Simulation summary

Ge1 Si3 (space group P-4m2) was studied in WC, where its volume of the conventional unit cell equals 84.14 Å³ and its number of formula units Z equals 1.
barium titanium sulfide (space group R-3c) was studied in MACE-MPA-0 (machine-learned potential), where its volume of the conventional unit cell (hexagonal axes) equals 672.2 Å³ and its number of atoms in the cell equals 30.
Fe1 Sn3 (space group Cmce) was studied in DFT-r2SCAN, where its volume of the conventional unit cell (Z = 8) equals 730.9 Å³.
Within r²SCAN+rVV10, Te3 Th1 Tl2 (space group P21/m) is found to have a volume of the conventional unit cell (Z = 2) of 447.5 Å³.
Ge1 Pt1 Sr1 Zn2 (space group I4mm) was studied in DFT-PBEsol, where its volume of the conventional unit cell (Z = 2) equals 194.4 Å³.
Within r²SCAN+rVV10, Co3 In2 P4 (space group P21/m) is found to have a volume of the conventional unit cell (18 atoms) of 280.1 Å³.
Within DFT-r2SCAN, NbFe2Rh3 (space group C2/m) is found to have a volume of the conventional unit cell of 168.2 Å³ and a number of formula units Z of 2.
lithia (space group P42/mnm) was studied in MACE-MPA-0 (machine-learned potential), where its volume of the conventional unit cell (Z = 2) equals 59.08 Å³.
Within SG4, Mo5 Ti3 (space group P4/mmm) is found to have a volume of the conventional unit cell (8 atoms) of 122.7 Å³ and a volume per atom of 15.33 Å³.
ordered ZnSe0.5Te0.5 (space group P-4m2) was studied in PET-MAD-S 1.6 (machine-learned potential), where its volume of the conventional unit cell equals 102.2 Å³ and its number of atoms in the cell equals 4.
Within DFT-r2SCAN, Mo5InB5 (space group Cmmm) is found to have a volume of the conventional unit cell (Z = 4) of 509.5 Å³ and a volume per atom of 11.58 Å³.
In3 P2 Sb1 (space group I-4m2) was studied in PET-OMAD-S+D3(BJ) (machine-learned potential), where its volume of the conventional unit cell equals 328.1 Å³ and its number of atoms in the cell equals 12.
Within DFT-PBE, Ni2TaGa (space group Fm-3m) is found to have a volume of the conventional unit cell (Z = 4) of 214.1 Å³.
Within rVV10, C10H5ClSe3 (space group P-1) is found to have a volume of the conventional unit cell (38 atoms) of 528.3 Å³ and a volume per atom of 13.90 Å³.
CaGe2 (space group I4/mmm) was studied in PET-OMat-S (machine-learned potential), where its volume of the conventional unit cell (6 atoms) equals 135.4 Å³ and its volume per atom equals 22.57 Å³.
Within DFT-PBEsol, Ta2MoCN2 (space group P-6m2) is found to have a volume of the conventional unit cell of 63.56 Å³ and a number of atoms in the cell of 6.